When chlorine incorporated on the oxygen sublattice (Cl_O) in BaWO4-II (lattice site 4e (0.14, 0.75, 0.71), growth environment where the defect forms most readily) is calculated with r2SCAN with HSE06 band edges (remark: further charges may be stable), the E_f(q = 0, EF = E_VBM) is 1.83 eV. When Hf3NiPdAuAl3 (P-6) is calculated with r2SCAN meta-GGA, the magnitude of e²qQ/h at the Ni site is 1.34 MHz, the highest Ni NQR frequency is 0.668 MHz, the electric field gradient Vzz at Pd is 8.66 ×10²¹ V/m², the Pd quadrupolar asymmetry parameter ηQ is 0.00, the magnitude of e²qQ/h at the Pd site is 138 MHz and the highest Pd NQR frequency is 41.5 MHz. Experiment gives C2 Ca1 (I4/mmm) a formation enthalpy of -59.8 kJ/mol (C11, 298 K). We ran the RPA on formation and cohesion (on r2SCAN's orbitals) on C2 Ca1 (I4/mmm) and found that its ΔEf^RPA is -0.23 eV per atom and its RPA cohesive energy is 5.48 eV per atom. When F on O's site next to a vacancy of Hf in HfZrO4 (Pc) (an ordered alloy) is calculated with HSE06 hybrid DFT (remark: the host may rearrange around F_O–v_Hf(0); F_O–v_Hf can rearrange into a lower defect), the metastable ε(0/−1) − Ev is 1.74 eV and the metastable Ec − ε(0/−1) is 3.84 eV. When Al1 Sb1 Sr2 Te5 (Cmc2_1) is calculated with r2SCAN+rVV10, the energy separation between the two highest valence bands is 0.32 eV. We ran r2SCAN meta-GGA on Li3 N4 Nb1 Sr2 (Pnnm) and found that its c-axis hole effective mass is 0.90 mₑ, its m*h,b is 3.2 mₑ and its hole effective mass along the a axis is 9.6 mₑ. When Cd1 Co1 Mg30 O32 (P4/mmm) is calculated with r2SCAN+U, the density is 3.88 g/cm³ and the decomposition energy (negative if stable) is 14 meV/atom. When Ag2 Ba1 C2 O6 (P-3) is calculated with r2SCAN+rVV10, the average volume per atom is 15.0 A^3/atom.